{"formula": "La4NiAu", "sg": "P21/m", "xc": "DFT (r2SCAN)", "V_zz(Ni) [×10²¹ V/m²]": 6.43, "magnitude of C_Q(Ni) [MHz]": 25.2, "highest nuclear quadrupole resonance frequency of nickel [MHz]": 13.1}
{"formula": "C₅H₆OS", "sg": "P2₁/c", "xc": "r2SCAN+rVV10", "V_zz(O) [×10²¹ V/m²]": 17.4, "EFG asymmetry (O)": 0.76, "magnitude of C_Q(O) [MHz]": 10.8, "highest nuclear quadrupole resonance frequency of oxygen [MHz]": 2.97, "V_zz(S) [×10²¹ V/m²]": 16.9, "EFG asymmetry (S)": 0.66}